When WOs₃ (space group #194) is calculated with r²SCAN, harmonic, the lowest zone-center optical phonon frequency from r2SCAN (imaginary modes shown as negative) is 105 cm^-1, the highest q = 0 phonon frequency from the analytic part of the r2SCAN dynamical matrix is 202 cm^-1, the min. cell-doubling phonon freq. (r2SCAN, imaginary as negative) is 94 cm^-1, the largest imaginary phonon frequency (r2SCAN, given as negative, 0 if none) is 0 cm^-1, the ω_max (r2SCAN) is 213 cm^-1 and the centre of gravity of the r²SCAN vibrational density of states is 154 cm^-1.
When TlYO2 (space group R-3m) is calculated with r²SCAN, harmonic, the lowest zone-center optical phonon frequency from r2SCAN (imaginary modes shown as negative) is 26 cm^-1, the highest q = 0 phonon frequency from the analytic part of the r2SCAN dynamical matrix is 470 cm^-1, the min. cell-doubling phonon freq. (r2SCAN, imaginary as negative) is -42 cm^-1, the largest imaginary phonon frequency (r2SCAN, given as negative, 0 if none) is -42 cm^-1 and the ω_max (r2SCAN) is 506 cm^-1.
We ran r²SCAN+rVV10, harmonic on Hf₃Se₂ (space group #194) and found that its lowest zone-center optical phonon frequency from r2SCAN (imaginary modes shown as negative) is 52 cm^-1, its highest q = 0 phonon frequency from the analytic part of the r2SCAN dynamical matrix is 223 cm^-1, its min. cell-doubling phonon freq. (r2SCAN, imaginary as negative) is 27 cm^-1, its most negative phonon frequency with r2SCAN+rVV10 (imaginary shown as negative, 0 if no mode is imaginary) is 0 cm^-1, its ω_max (r2SCAN) is 238 cm^-1 and its centre of gravity of the r²SCAN vibrational density of states is 154 cm^-1.
When La₅Ge₃ (space group #193) is calculated with r²SCAN, harmonic, the lowest zone-center optical phonon frequency from r2SCAN (imaginary modes shown as negative) is -37 cm^-1, the highest q = 0 phonon frequency from the analytic part of the r2SCAN dynamical matrix is 153 cm^-1, the min. cell-doubling phonon freq. (r2SCAN, imaginary as negative) is -34 cm^-1, the largest imaginary phonon frequency (r2SCAN, given as negative, 0 if none) is -37 cm^-1 and the ω_max (r2SCAN) is 155 cm^-1.
We ran r²SCAN, harmonic on CuTaO₃ (space group #167) and found that its lowest zone-center optical phonon frequency from r2SCAN (imaginary modes shown as negative) is 37 cm^-1, its highest q = 0 phonon frequency from the analytic part of the r2SCAN dynamical matrix is 847 cm^-1, its min. cell-doubling phonon freq. (r2SCAN, imaginary as negative) is -16 cm^-1, its largest imaginary phonon frequency (r2SCAN, given as negative, 0 if none) is -16 cm^-1 and its ω_max (r2SCAN) is 847 cm^-1.
When Ag₂CdSnSe₃S (space group #8) is calculated with r²SCAN+rVV10, harmonic, the lowest zone-center optical phonon frequency from r2SCAN (imaginary modes shown as negative) is 23 cm^-1, the highest q = 0 phonon frequency from the analytic part of the r2SCAN dynamical matrix is 321 cm^-1, the min. cell-doubling phonon freq. (r2SCAN, imaginary as negative) is -6 cm^-1 and the ω_max (r2SCAN) is 329 cm^-1.
We ran r²SCAN, harmonic on Al₂Sn₂O₇ (space group #227) and found that its lowest zone-center optical phonon frequency from r2SCAN (imaginary modes shown as negative) is 11 cm^-1, its highest q = 0 phonon frequency from the analytic part of the r2SCAN dynamical matrix is 778 cm^-1, its min. cell-doubling phonon freq. (r2SCAN, imaginary as negative) is -164 cm^-1, its largest imaginary phonon frequency (r2SCAN, given as negative, 0 if none) is -164 cm^-1 and its ω_max (r2SCAN) is 815 cm^-1.
We ran r²SCAN, harmonic on ordered Ni₂BeGe₀.₅Si₀.₅ (space group #123) and found that its lowest zone-center optical phonon frequency from r2SCAN (imaginary modes shown as negative) is 143 cm^-1, its highest q = 0 phonon frequency from the analytic part of the r2SCAN dynamical matrix is 419 cm^-1, its min. cell-doubling phonon freq. (r2SCAN, imaginary as negative) is 54 cm^-1, its largest imaginary phonon frequency (r2SCAN, given as negative, 0 if none) is 0 cm^-1, its ω_max (r2SCAN) is 428 cm^-1 and its centre of gravity of the r²SCAN vibrational density of states is 246 cm^-1.
We ran r²SCAN, harmonic on Li3TaO4 (space group I-43m) and found that its lowest zone-center optical phonon frequency from r2SCAN (imaginary modes shown as negative) is 101 cm^-1, its highest q = 0 phonon frequency from the analytic part of the r2SCAN dynamical matrix is 836 cm^-1, its min. cell-doubling phonon freq. (r2SCAN, imaginary as negative) is 69 cm^-1, its largest imaginary phonon frequency (r2SCAN, given as negative, 0 if none) is 0 cm^-1, its ω_max (r2SCAN) is 845 cm^-1 and its centre of gravity of the r²SCAN vibrational density of states is 381 cm^-1.